Calculated properties

tetragonal NiRh2Pt (space group P4/mmm)
functional: r2SCAN + spin-orbit coupling
magnetic hardness parameter: 2.57
upper limit of the energy product: 49 kJ/m³
magnetization due to electron spin: 0.49 T